First-principles data

According to PET-OMat-S (machine-learned potential), trigonal Cd1 Mg1 S3 Sn1 [P3m1] has a bulk modulus K of 64 GPa.

According to r2SCAN, orthorhombic La5 Sr1 Zn6 [Cmmm] has a bulk modulus K of 46 GPa.

According to PBEsol, trigonal Al1 As2 B5 N4 [P3m1] has a bulk modulus K of 199 GPa.

According to PBEsol, monoclinic O6 Sn1 Sr2 Zr1 [C2/m] has a bulk modulus K of 158 GPa.

According to r2SCAN, cubic Al1 Co1 Rh1 Zn1 [F4̄3m] has a bulk modulus K of 169 GPa.

According to r2SCAN, monoclinic Mg3 O4 Zn1 [Cm] has a bulk modulus K of 130 GPa.

According to r2SCAN, cubic Mo7 W1 [Im3̄m] has a bulk modulus K of 277 GPa.

At the r2SCAN level, V4SiC2P [P-6m2] shows a bulk modulus K of 225 GPa.

At the PBEsol level, hexagonal Hf2 Sn1 [P6₃/mmc] shows a bulk modulus K of 123 GPa.

At the r2SCAN level, hexagonal C2 Mn1 Sc1 [P6₃/mmc] shows a bulk modulus K of 175 GPa.

According to r2SCAN, monoclinic K4 Na2 O6 Te1 [P2₁/c] has a bulk modulus K of 55 GPa.

According to r2SCAN+rVV10, CdZnSn2N4 [Pc] has a bulk modulus K of 145 GPa.

At the PBEsol level, tetragonal Ga2 Ru1 [I4/mmm] shows a bulk modulus K of 180 GPa.

According to PBEsol, B1 potassium iodide has a bulk modulus K of 12 GPa. Experiment gives KI (Fm-3m) a bulk modulus of 12.15 GPa (295 K, adiabatic).

According to r2SCAN, orthorhombic As3 B1 Ga2 [Cmc2₁] has a bulk modulus K of 89 GPa.

According to SevenNet-l3i5 (machine-learned potential), monoclinic C3 Si2 V1 [Cm] has a bulk modulus K of 211 GPa.

At the r2SCAN level, monoclinic Ba1 Pd1 Pt2 [C2/m] shows a bulk modulus K of 113 GPa.

According to MACE-MPA-0 (machine-learned potential), tetragonal Ni3 Ti5 [P4/mmm] has a bulk modulus K of 136 GPa.

At the r2SCAN+rVV10 level, orthorhombic Fe1 Nb4 Te4 [Pbam] shows a bulk modulus K of 29 GPa.

According to r2SCAN, triclinic Mo6 S4 Se4 Y1 [P1] has a bulk modulus K of 65 GPa.

According to r2SCAN, tetragonal Al3 Nb15 Sn2 [P4₂/m] has a bulk modulus K of 165 GPa.

According to r2SCAN, rhombohedral Ga2 Mg1 Sc4 Zn1 [R3̄m] has a bulk modulus K of 76 GPa.

At the optPBE-vdW level, cubic Pd7 Zr1 [Fm3̄m] (at 3 GPa) shows a bulk modulus K of 179 GPa.

At the r2SCAN level, trigonal F6 Pd1 Ru1 [P3̄1c] shows a bulk modulus K of 48 GPa.

At the r2SCAN+rVV10 level, Nb3SBr4Cl3 [P3m1] shows a bulk modulus K of 34 GPa.

According to r2SCAN, trigonal Cs3 N5 W2 [P3̄m1] has a bulk modulus K of 44 GPa.

At the r2SCAN level, orthorhombic Cu2 Ga1 In1 Pb4 [Ima2] shows a bulk modulus K of 54 GPa.

At the PBEsol level, rhombohedral Ni1 O1 Sc2 [R3m] shows a bulk modulus K of 131 GPa.

At the r2SCAN+rVV10 level, monoclinic K1 Mo1 N2 [C2/c] shows a bulk modulus K of 51 GPa.

According to r2SCAN, IrPt4 [R-3m] has a bulk modulus K of 290 GPa.

According to r2SCAN, monoclinic Ni1 P1 Pt1 [P2₁/m] has a bulk modulus K of 179 GPa.

According to r2SCAN, CaCu2Ga3 [P6/mmm] has a bulk modulus K of 87 GPa.